DFT results

* ordered SrPd2Ga1.5Al0.5 (P-4m2, no. 115): r²SCAN electron–phonon coupling constant λ 0.58, Σλ_ν/λ for the three lowest phonon branches (ν = 1–3) 48 %, superconducting T_c 1.0 K, superconducting Tc from anisotropic theory 1.1 K, T_c^McMillan 1.3 K, Allen–Dynes T_c 1.3 K
* HfTiB4 (P6/mmm, no. 191): r²SCAN electron–phonon coupling constant λ 0.12, Σλ_ν/λ for the three lowest phonon branches (ν = 1–3) 23 %, superconducting T_c 0.00 K, superconducting Tc from anisotropic theory 0.00 K, Sommerfeld constant γ including the electron-phonon factor (1 + λ) 1.7 mJ/(K² mol of formula units), density of states at the Fermi level for both spins 0.11 per eV per atom
* HfZnGaAl (Pmmm, no. 47): PBEsol + spin-orbit coupling electron–phonon coupling constant λ 0.21, Σλ_ν/λ for the three lowest phonon branches (ν = 1–3) 31 %, superconducting T_c 0.00 K, superconducting Tc from anisotropic theory 0.00 K, Sommerfeld constant γ including the electron-phonon factor (1 + λ) 2.8 mJ/(K² mol of formula units), density of states at the Fermi level for both spins 0.24 per eV per atom
* ZrPtCu4 (F-43m, no. 216): PBEsol + spin-orbit coupling electron–phonon coupling constant λ 0.14, Σλ_ν/λ for the three lowest phonon branches (ν = 1–3) 22 %, superconducting T_c 0.00 K, superconducting Tc from anisotropic theory 0.00 K, Sommerfeld constant γ including the electron-phonon factor (1 + λ) 3.7 mJ/(K² mol of formula units), density of states at the Fermi level for both spins 0.23 per eV per atom
* Ti4GeN3 (P63/mmc, no. 194): r²SCAN electron–phonon coupling constant λ 0.55, Σλ_ν/λ for the three lowest phonon branches (ν = 1–3) 10 %, superconducting T_c 3.7 K, superconducting Tc from anisotropic theory 3.9 K, T_c^McMillan 4.2 K, Allen–Dynes T_c 4.3 K
* FeB-type thorium monosilicide: r²SCAN electron–phonon coupling constant λ 0.48, Σλ_ν/λ for the three lowest phonon branches (ν = 1–3) 26 %, superconducting T_c 0.78 K, superconducting Tc from anisotropic theory 1.3 K, T_c^McMillan 0.99 K, Allen–Dynes T_c 1.0 K
* ErPdIn (P-62m): r²SCAN electron–phonon coupling constant λ 0.69, Σλ_ν/λ for the three lowest phonon branches (ν = 1–3) 28 %, critical temperature for superconductivity with the 4f electrons treated as nonmagnetic 2.6 K, superconducting critical temperature T_c in anisotropic theory with 4f magnetism ignored 3.0 K, McMillan T_c neglecting 4f magnetic moments 2.8 K, critical temperature T_c from the Allen–Dynes formula with the 4f electrons treated as nonmagnetic 2.9 K
* Nb7B4C4 (Immm, no. 71): r²SCAN electron–phonon coupling constant λ 0.40, Σλ_ν/λ for the three lowest phonon branches (ν = 1–3) 28 %, superconducting T_c 0.52 K, superconducting Tc from anisotropic theory 3.5 K, T_c^McMillan 0.61 K, Allen–Dynes T_c 0.62 K